Simulation summary

With r²SCAN+rVV10, we obtain for TlOBr (space group Pmmn) an E$_{exfol}$ of 14.2 meV Å⁻².
With optB86b-vdW, we obtain for NbReSe4 (space group Pmn21) an E$_{exfol}$ of 23.8 meV Å⁻².